Calculated properties

* powellite (CaMoO$_4$), $\mathrm{Ca_{Mo}}$: DFT-HSE06 transition level above valence band (-2/-4) 3.20 eV, transition level below conduction band (-2/-4) 1.86 eV
* CaMgSe2 (R-3m), interstitial Mg: r2SCAN with HSE06 band edges (remark: further charges may be stable) transition level above valence band (+2/+1) 2.53 eV, transition level below conduction band (+2/+1) 0.84 eV, transition level above valence band (+1/0) 3.27 eV, transition level below conduction band (+1/0) 0.09 eV
* TeSe$_2$ (#166), $\mathrm{V_{Te}}$: DFT-HSE06 transition level above valence band (+4/+3) 0.39 eV, transition level below conduction band (+4/+3) 0.02 eV, transition level above valence band (+3/+2) 0.41 eV, transition level below conduction band (+3/+2) 0.00 eV
* Cu2CdSnTe2S2 (Fmm2), Al on Sn's site: r2SCAN+rVV10 with HSE06 band edges transition level above valence band (0/-1) 0.03 eV, transition level below conduction band (0/-1) 0.53 eV
* stannite-type CuZn$_2$GaS$_4$, $\mathrm{V_{Zn}}$: DFT-HSE06 (remark: further charges may be stable) transition level above valence band (-1/-2) 0.79 eV, transition level below conduction band (-1/-2) 1.84 eV
* SrSi$_7$P$_{10}$ (#1), $\mathrm{O_{P}}$, site 1a at 0.55 0.16 0.91: r2SCAN with HSE06 band edges transition level above valence band (+1/0) 1.34 eV, transition level below conduction band (+1/0) 0.02 eV
* BaCa$_2$(CO$_3$)$_2$F$_2$ (#63), $\mathrm{Nd_{Ca}}$: DFT-HSE06 (remark: 4f levels left out) transition level above valence band (+1/-1) 4.77 eV, transition level below conduction band (+1/-1) 2.00 eV
* Sr3Ga3SbSi2O14 (P321), N on O's site, site 6g at 0.09 0.22 0.77: DFT-HSE06 transition level above valence band (0/-1) 2.70 eV, transition level below conduction band (0/-1) 2.81 eV
* KErO2 (R-3m), Er vacancy: DFT-HSE06 (remark: 4f levels left out) transition level above valence band (-2/-3) 1.75 eV, transition level below conduction band (-2/-3) 3.89 eV
* lithium holmium antimonide Li$_3$HoSb$_2$ (#164), $\mathrm{Li_{Ho}}$: DFT-HSE06 (remark: further charges may be stable; 4f levels left out) transition level above valence band (0/-1) 0.00 eV, transition level below conduction band (0/-1) 0.14 eV, transition level above valence band (-1/-2) 0.02 eV, transition level below conduction band (-1/-2) 0.12 eV
* zincblende CdS (#216), $\mathrm{Ta_{i}}$: DFT-HSE06 (remark: further charges may be stable) transition level above valence band (+5/+4) 0.46 eV, transition level below conduction band (+5/+4) 1.64 eV, transition level above valence band (+4/+3) 1.07 eV, transition level below conduction band (+4/+3) 1.03 eV, transition level above valence band (+3/+2) 1.37 eV, transition level below conduction band (+3/+2) 0.74 eV
* Rb$_2$MoO$_2$F$_4$ (#40), $\mathrm{V_{Rb}}$, site 4b at 0.25 0.05 0: r2SCAN with HSE06 band edges (remark: further charges may be stable) transition level above valence band (0/-1) 1.77 eV, transition level below conduction band (0/-1) 3.34 eV
* Al$_4$SiO$_8$ (#12), $\mathrm{Al_{Si}}$: DFT-HSE06 (remark: further charges may be stable) transition level above valence band (0/-1) 0.70 eV, transition level below conduction band (0/-1) 5.93 eV
* alpha-Al$_2$O$_3$ (#167), $\mathrm{Mn_{Al}}$: DFT-HSE06 transition level above valence band (+1/0) 2.63 eV, transition level below conduction band (+1/0) 5.47 eV, transition level above valence band (0/-1) 3.82 eV, transition level below conduction band (0/-1) 4.28 eV
* ordered CuInTe$_{1.5}$S$_{0.5}$ (#5), $\mathrm{F_{Te}}$, site 2a at 0 0.76 0: DFT-HSE06 transition level above valence band (+1/-1) 0.81 eV, transition level below conduction band (+1/-1) 0.18 eV
* Y–O glass (40 at.% Y and 60 at.% O), $\mathrm{Cl_{i}}$, mean over sites: DFT-HSE06 (remark: this method failed its lab check; a learned potential made the glass; the carrier often lies away from the defect) transition level above valence band (0/-1) 1.04 eV, transition level below conduction band (0/-1) 4.15 eV